Formula; Symmetry; Theory; Log moment slope with log volume; Hydrostatic bulk modulus [GPa]
Eu1 Fe2 Si2; I4/mmm; r²SCAN; 0.63; 90.4
MnFe15; Pm-3m; r²SCAN; 0.74; 157
Mn1 O8 Sn2 Te1; Cmmm; r2SCAN+U; 0.04; 184
Ir2 Ni1 Rh1; I4̄m2; r²SCAN; 5.10; 302
Al2 C1 Fe1 Ta3; Fd3̄m; r²SCAN; 3.60; 208
Ni2PtCu5; I4/mmm; r²SCAN; 2.79; 191
Fe1 Pd12 Ti3; P4/mmm; r²SCAN; 0.14; 193
Ce2 K3 S6 Sr1; C2/m; r2SCAN+rVV10; 0.29; 41.2
Al4 Co5 Ga1; P4/mmm; r²SCAN; 4.63; 174
Fe1 Ir6 W1; P4/mmm; r²SCAN; 0.48; 340
FePd2Ag; P4/mmm; r²SCAN; 0.17; 149
Al2 Co3 Y1; P6/mmm; r²SCAN; 2.39; 124